{"formula": "Ba2PtZn7", "sg": "P-4m2", "xc": "r2SCAN", "theoretical band gap with spin-orbit coupling [eV]": 0.00}
{"formula": "Sr5Fe4WO15", "sg": "C2/m", "xc": "HSE06", "theoretical band gap with spin-orbit coupling [eV]": 0.60}